Q: What does the static χ⁽²⁾, static, by perturbation theory give for anorpiment (arsenious sulfide)?
A: The maximum static SHG coefficient for parallel polarizations is 0.00 pm/V and the powder average of the second-order non-linear coefficient d at zero frequency is 0.00 pm/V.